{"formula": "enargite AsCu3S4", "case": "neodymium-on-copper substitution, Wyckoff site 2a, (x, y, z) = (0, 0.16, 0), atomic chemical potentials minimizing the defect formation energy", "xc": "r²SCAN with HSE06 band edges", "remark": "further charges may be stable", "midgap formation energy [eV]": 2.87}
{"formula": "cubic perovskite O3SiSr", "case": "chlorine-on-oxygen substitution, at the allowed chemical potentials that minimize its formation energy", "xc": "r²SCAN with HSE06 band edges", "midgap formation energy [eV]": 4.01}
{"formula": "hexagonal BBaF2GaO3", "sg": "P63/m", "case": "oxygen antisite on the fluorine site, at the allowed chemical potentials that minimize its formation energy", "xc": "r²SCAN with HSE06 band edges", "midgap formation energy [eV]": 0.86}
{"formula": "monoclinic Bi2O11Ti4", "sg": "C2/c", "case": "native titanium interstitial, at the allowed chemical potentials that minimize its formation energy", "xc": "r²SCAN with HSE06 band edges", "remark": "further charges may be stable", "midgap formation energy [eV]": -0.07}
{"formula": "monoclinic CaGe4O9", "sg": "C2", "case": "vacant calcium site, at the allowed chemical potentials that minimize its formation energy", "xc": "r²SCAN with HSE06 band edges", "midgap formation energy [eV]": 2.95}
{"formula": "tetragonal BN3Sr3", "sg": "P4/mmm", "case": "cobalt-on-strontium substitution, Wyckoff site 1a, (x, y, z) = (0, 0, 0), atomic chemical potentials minimizing the defect formation energy", "xc": "r²SCAN with HSE06 band edges", "midgap formation energy [eV]": 2.32}
{"formula": "tetragonal BeCu2S4Si", "sg": "I-42m", "case": "copper antisite on the beryllium site, at the allowed chemical potentials that minimize its formation energy", "xc": "r²SCAN with HSE06 band edges", "remark": "further charges may be stable", "midgap formation energy [eV]": -0.52}
{"formula": "monoclinic CdMg2Se3", "sg": "Cc", "case": "vacant cadmium site, at the allowed chemical potentials that minimize its formation energy", "xc": "r²SCAN+rVV10 with HSE06 band edges", "midgap formation energy [eV]": 1.90}
{"formula": "rhombohedral CdHgSSe", "sg": "R3m", "case": "hydrogen in an interstitial position, at the allowed chemical potentials that minimize its formation energy", "xc": "r²SCAN+rVV10 with HSE06 band edges", "midgap formation energy [eV]": 0.77}
{"formula": "monoclinic AgAuCl4", "sg": "C2/c", "case": "native silver interstitial, in equilibrium with the host's decomposition products", "xc": "r²SCAN+rVV10 with HSE06 band edges", "remark": "further charges may be stable", "midgap formation energy [eV]": 0.33}
{"formula": "monoclinic Se5Te", "sg": "C2", "case": "bromine-on-selenium substitution, Wyckoff 4c, x = 0.11, y = 0.61, z = 0.34, in the chemical potential limit that most favors the defect", "xc": "r²SCAN+rVV10 with HSE06 band edges", "midgap formation energy [eV]": 1.63}
{"formula": "hexagonal AgAsBa", "sg": "P63/mmc", "case": "native barium interstitial, at the allowed chemical potentials that minimize its formation energy", "xc": "r²SCAN+rVV10 with HSE06 band edges", "midgap formation energy [eV]": 4.46}
{"formula": "Ag2GaAlTe4", "sg": "I-4", "case": "Ag vacancy, site 2c at 0 0.5 0.25, in the growth that favours it most", "xc": "r²SCAN+rVV10 with HSE06 band edges", "midgap formation energy [eV]": -0.20}
{"formula": "3R-MoSeS", "sg": "R3m", "case": "N on S's site, in the growth that favours it most", "xc": "r²SCAN+rVV10 with HSE06 band edges", "midgap formation energy [eV]": 1.16}
{"formula": "monoclinic F2O4Pb2S", "sg": "C2/c", "case": "hydrogen in an interstitial position, at the allowed chemical potentials that minimize its formation energy", "xc": "r²SCAN with HSE06 band edges", "midgap formation energy [eV]": 1.22}
{"formula": "monoclinic KSb", "sg": "P21/c", "case": "germanium-on-antimony substitution, 4e position (0.32, 0.6, 0.29), grown under conditions most conducive to this defect", "xc": "r²SCAN+rVV10 with HSE06 band edges", "midgap formation energy [eV]": 0.50}
{"formula": "tetragonal GeS2", "sg": "I-42d", "case": "hydrogen in an interstitial position, at the allowed chemical potentials that minimize its formation energy", "xc": "r²SCAN with HSE06 band edges", "midgap formation energy [eV]": 1.39}
{"formula": "Rb3Tl2I5", "sg": "C2/m", "case": "Rb vacancy, site 4i at 0.2 0 0.8, in the growth that favours it most", "xc": "r²SCAN+rVV10 with HSE06 band edges", "remark": "further charges may be stable", "midgap formation energy [eV]": 0.44}
{"formula": "chalcopyrite AgGaTe2", "case": "vacant silver site, at the allowed chemical potentials that minimize its formation energy", "xc": "r²SCAN+rVV10 with HSE06 band edges", "midgap formation energy [eV]": -0.13}
{"formula": "orthorhombic MgSiN2", "sg": "Pna21", "case": "N on Si's site, in the growth that favours it most", "xc": "r²SCAN with HSE06 band edges", "midgap formation energy [eV]": 8.12}
{"formula": "monoclinic Ca5O6Zn", "sg": "C2/m", "case": "calcium antisite on the zinc site, at the allowed chemical potentials that minimize its formation energy", "xc": "r²SCAN with HSE06 band edges", "remark": "further charges may be stable; Its formation energy is below zero at every Fermi level, so either the crystal takes up this defect in bulk, or a competing phase that would limit it isn't listed", "midgap formation energy [eV]": -0.54}
{"formula": "trigonal Hf2N2S", "sg": "P-3m1", "case": "sulfur antisite on the nitrogen site, at the allowed chemical potentials that minimize its formation energy", "xc": "r²SCAN with HSE06 band edges", "midgap formation energy [eV]": 1.60}
{"formula": "hexagonal AsBa2Li2Sb", "sg": "P-6m2", "case": "potassium-on-barium substitution, at the allowed chemical potentials that minimize its formation energy", "xc": "r²SCAN+rVV10 with HSE06 band edges", "midgap formation energy [eV]": -0.01}
{"formula": "RbDyS2", "sg": "R-3m", "case": "Tm on Dy's site, in the growth that favours it most", "xc": "r²SCAN+rVV10 with HSE06 band edges", "midgap formation energy [eV]": 0.02}
{"formula": "tetragonal Be2GeP4Sn", "sg": "I-4", "case": "samarium-on-tin substitution, at the allowed chemical potentials that minimize its formation energy", "xc": "r²SCAN with HSE06 band edges", "midgap formation energy [eV]": 2.63}
{"formula": "orthorhombic CaO4Sc2", "sg": "Cmcm", "case": "native oxygen interstitial, at the allowed chemical potentials that minimize its formation energy", "xc": "r²SCAN with HSE06 band edges", "midgap formation energy [eV]": 2.62}
{"formula": "tetragonal AlGaSb2", "sg": "P-4m2", "case": "gadolinium-on-gallium substitution, at the allowed chemical potentials that minimize its formation energy", "xc": "r²SCAN+rVV10 with HSE06 band edges", "midgap formation energy [eV]": 2.23}
{"formula": "CaCuSF", "sg": "P4/nmm", "case": "Ca on Cu's site, in the growth that favours it most", "xc": "r²SCAN with HSE06 band edges", "midgap formation energy [eV]": 3.65}
{"formula": "orthorhombic AgS3Ta", "sg": "Cmcm", "case": "native silver interstitial, at the allowed chemical potentials that minimize its formation energy", "xc": "r²SCAN with HSE06 band edges", "midgap formation energy [eV]": 0.76}
{"formula": "CaAgScS3", "sg": "P21/m", "case": "N on S's site, site 2e at 0.57 0.25 0.37, in the growth that favours it most", "xc": "r²SCAN with HSE06 band edges", "midgap formation energy [eV]": 2.17}
{"formula": "rhombohedral MoO12Sc6", "sg": "R-3", "case": "magnesium-on-scandium substitution, at the allowed chemical potentials that minimize its formation energy", "xc": "r²SCAN with HSE06 band edges", "midgap formation energy [eV]": 1.04}
{"formula": "wurtzite GaP", "sg": "P63mc", "case": "carbon-on-phosphorus substitution, at the allowed chemical potentials that minimize its formation energy", "xc": "r²SCAN with HSE06 band edges", "midgap formation energy [eV]": 1.17}